Computed values

Zr2CN4 (space group P-3m1)
functional: PBEsol
heat capacity at constant pressure at 300 K: 120.40 J/(mol K)
entropy at 298.15 K: 117.53 J/(mol K)
long-wavelength refractive index (mean over directions): 2.656
birefringence (extraordinary less ordinary index): 0.296

VPt (space group P4/mmm)
functional: r2SCAN
remark: doubtful: the smearing may have much effect on the result
heat capacity at constant pressure at 300 K: 48.48 J/(mol K)
entropy at 298.15 K: 64.18 J/(mol K)

post-perovskite CaRuO$_3$
functional: r2SCAN
remark: doubtful: a missing or small moment may come from starting with too little spin, or none
heat capacity at constant pressure at 300 K: 101.70 J/(mol K)
entropy at 298.15 K: 93.70 J/(mol K)